According to DFT (PBE), ThPb [P213] has a cell volume V (8 atoms) of 252.6 Å³ and a volume per atom of 31.58 Å³.
At the rSCAN level, Al5CuRh2 [#6] shows a volume of the unit cell (Z = 1) of 111.9 Å³.